First-principles data

Calculations on BaAgN (C2/m) with r2SCAN+rVV10 yield an energy above the convex hull of 69 meV per atom, an atomization energy per atom of 3.84 eV per atom, a Fermi-level density of states of 0.47 per eV per atom, a γ_band of 3.33 mJ/(mol K²) and a crystal density of 6.16 g/cc.
With r²SCAN, we obtain for Ba3Cu2Sn7 (Cmmm) an energy above the convex hull of 89 meV per atom, an atomization energy per atom of 3.49 eV per atom, a Fermi-level density of states of 0.40 per eV per atom, a γ_band of 11.4 mJ/(mol K²), a crystal density of 6.66 g/cc and a formation energy E_f calculated with spin–orbit coupling (SOC) of -0.436 eV per atom.
Calculations on TiFeAl2 (F-43m) with r²SCAN yield an energy above the convex hull of 87 meV per atom, an atomization energy per atom of 4.43 eV per atom, a Fermi-level density of states of 0.15 per eV per atom, a γ_band of 1.44 mJ/(mol K²) and a crystal density of 4.76 g/cc.
Calculations on Mg6ZnCrO8 (P4/mmm) with r2SCAN+U yield an energy above the convex hull of 108 meV per atom, a Fermi-level density of states of 0.06 per eV per atom, a γ_band of 2.2 mJ/(mol K²) and a crystal density of 4.26 g/cc.
Calculations on Ba2Pt3ZnGa4 (P-4m2) with r²SCAN yield an energy above the convex hull of 43 meV per atom, an atomization energy per atom of 4.14 eV per atom, a Fermi-level density of states of 0.51 per eV per atom, a γ_band of 12.0 mJ/(mol K²), a crystal density of 9.42 g/cc and a formation energy E_f calculated with spin–orbit coupling (SOC) of -0.731 eV per atom.
Calculations on Zr5AgSb3 (P63/mcm) with r²SCAN yield an energy above the convex hull of 0.0 meV per atom, an atomization energy per atom of 5.04 eV per atom, a Fermi-level density of states of 0.49 per eV per atom, a γ_band of 10.44 mJ/(mol K²), a crystal density of 7.99 g/cc and a formation energy E_f calculated with spin–orbit coupling (SOC) of -0.716 eV per atom.
Calculations on Rb8Rh3O8 (C2/m) with r2SCAN+rVV10 yield an energy above the convex hull of 59 meV per atom, an atomization energy per atom of 3.66 eV per atom, a Fermi-level density of states of 0.60 per eV per atom, a γ_band of 26.8 mJ/(mol K²) and a crystal density of 4.25 g/cc.
Calculations on ZrNi6Si4 (P-6m2) with r²SCAN yield an energy above the convex hull of 1 meV per atom, an atomization energy per atom of 5.42 eV per atom, a Fermi-level density of states of 0.70 per eV per atom, a γ_band of 18.3 mJ/(mol K²) and a crystal density of 6.97 g/cc.
With r²SCAN, we obtain for HfZrTa2Ge2 (I4mm) an energy above the convex hull of 5 meV per atom, an atomization energy per atom of 6.63 eV per atom, a Fermi-level density of states of 0.39 per eV per atom, a γ_band of 5.52 mJ/(mol K²), a crystal density of 11.67 g/cc and a formation energy E_f calculated with spin–orbit coupling (SOC) of -0.674 eV per atom.
With r²SCAN, we obtain for Hf3C2 (Fddd) an energy above the convex hull of 0.0 meV per atom, an atomization energy per atom of 7.79 eV per atom, a Fermi-level density of states of 0.27 per eV per atom, a γ_band of 3.25 mJ/(mol K²), a crystal density of 12.45 g/cc and a formation energy E_f calculated with spin–orbit coupling (SOC) of -0.931 eV per atom.
With r²SCAN, we obtain for LaNiCN (P4/nmm) an energy above the convex hull of 171 meV per atom, an atomization energy per atom of 5.86 eV per atom, a Fermi-level density of states of 0.33 per eV per atom, a γ_band of 3.16 mJ/(mol K²) and a crystal density of 7.42 g/cc.
Calculations on Hf4ZrGa (C2/m) with r²SCAN yield an energy above the convex hull of 105 meV per atom, an atomization energy per atom of 5.81 eV per atom, a Fermi-level density of states of 0.85 per eV per atom, a γ_band of 11.94 mJ/(mol K²), a crystal density of 11.56 g/cc and a formation energy E_f calculated with spin–orbit coupling (SOC) of -0.146 eV per atom.